r2SCAN+rVV10 predicts that Ba4PtAg in C2/m has a cell volume V (12 atoms) of 570.8 Å³. DFT-r2SCAN gives Pd5AgP in P4/mmm, #123 a cell volume V of 107.2 Å³ and a number of atoms in the cell of 7.